With r2SCAN with HSE06's shift, we obtain for glassy B9C78N5Si8 (3.133 g/cc) (remark: a learned potential made the glass; this method failed a lab check: refractive index) a n(633 nm) of 2.889.

With r2SCAN+SOC, we obtain for valence-band holes in BaBiO2(NO3) (Cm, #8) an absolute Seebeck coefficient S(T = 600 K) at doping level N = 1e+18 cm⁻³ of 700 uV/K, an absolute Seebeck coefficient S(T = 600 K) at doping level N = 1e+19 cm⁻³ of 502 uV/K, an absolute Seebeck coefficient S(T = 600 K) at doping level N = 1e+20 cm⁻³ of 306 uV/K and an absolute Seebeck coefficient S(T = 600 K) at doping level N = 1e+21 cm⁻³ of 123 uV/K.

Experiment gives RuP2 (Pnnm) an optical gap of 0.8 eV (298 K). Calculations on marcasite-type RuP2 (Pnnm, #58) with LAK yield a calculated band gap of 0.74 eV.

Calculations on amorphous Si67Ta24Y9 oxynitride with 18% N with HSE06 hybrid DFT (remark: a learned potential made the glass) yield a calculated bandgap energy with band tails included of 3.787 eV.

Calculations on valence-band holes in Bi2Mg4O9 (P-3c1, #165) with r2SCAN+SOC yield an absolute Seebeck coefficient S(T = 900 K) at doping level N = 1e+18 cm⁻³ of 876 uV/K, an absolute Seebeck coefficient S(T = 900 K) at doping level N = 1e+19 cm⁻³ of 678 uV/K, an absolute Seebeck coefficient S(T = 900 K) at doping level N = 1e+20 cm⁻³ of 480 uV/K and an absolute Seebeck coefficient S(T = 900 K) at doping level N = 1e+21 cm⁻³ of 283 uV/K.

With r2SCAN+U, we obtain for K2Fe4Cm2O11 (Cmmm, #65) a potassium electric field gradient (Vzz) of 1.96 ×10²¹ V/m², a ηQ(K) of 0.38, an absolute value of eQV_zz/h at the potassium nucleus of 2.86 MHz and a highest ν_NQR(K) of 1.46 MHz.

Calculations on CaZn2P2(0001) with a Sr2ZnN2(110) overlayer with r2SCAN+rVV10 yield a work of separation of 1.22 J/m^2, a d_min (film–substrate) of 2.02 Å and an interface dipole of -2.26 eV.

Calculations on V on Y's site in A-type Y2O3 (P-3m1) with r2SCAN with HSE06 band edges yield a number of unpaired electrons (q = +2) of 0.00, a number of unpaired electrons (q = +1) of 1, a number of unpaired electrons (q = 0) of 2 and a number of unpaired electrons (q = -1) of 3.

Calculations on a TiGe2 contact on InAs(110) with r2SCAN meta-GGA yield a specific interface energy γi of 1.04 J/m^2.

Experiment gives GaSe (phase not stated) a size of the birefringence of 0.35 (at 1000 nm, approximate value) and a refractive index of 3 (at 514 nm, coarsely rounded value). Calculations on beta-GaSe with r2SCAN with independent particles and HSE06's gap, at long wavelengths yield a long-wavelength birefringence in the independent-particle approximation of 0.015 and a zero-frequency IPA refractive index n(0) of 2.73.

Calculations on Gd4RhCd (F-43m) with r2SCAN meta-GGA yield a magnetic moment of 0.62 Bohr magnetons per atom.

Calculations on ZnSc2In (Cmcm, #63) with r2SCAN meta-GGA yield a mean atomic volume of 20.5 Å³/atom.

With r2SCAN meta-GGA, we obtain for the (001) VAuAl surface (P4/nmm, #129) (Au-terminated, with Al beneath) a surface energy of 1.16 J/m^2.

Calculations on orthorhombic Ru2Si3 with r2SCAN shifted to the HSE06 gap yield a calculated onset–gap separation (E_onset − E_gap) of 0.68 eV, a photon energy hν at the 10 per micron onset of direct absorption of 2.09 eV, a 589 nm absorption coefficient due to k-conserving transitions of 12 per μm and a η_max of an ideal 0.5 μm thick solar cell (direct transitions only) of 16.0 %.

Calculations on CaZrTeO6 (P312) with TPSS yield an electron band mass of 0.56 m_0.

With r2SCAN+rVV10, we obtain for C10H15LiO2S (P-1, #2) a C11 of 19.0 GPa, a C12 of 6.6 GPa, a C13 of 11.4 GPa, a C22 of 20.6 GPa, a C23 of 6.2 GPa and a C33 of 12.8 GPa.